Calculated properties

At the r²SCAN level, LaAuZn4 (space group Cmcm) shows a V/N of 19 A^3/atom.

According to HSE06, SrMgZnAl (space group F-43m) (external pressure of 1.5 GPa) has a V/N of 23 A^3/atom.

According to r²SCAN, BaMn2SbP (space group Cmcm) has a V/N of 25 A^3/atom.

At the PBEsol level, PtSi2 (space group Fm-3m) shows a V/N of 16 A^3/atom.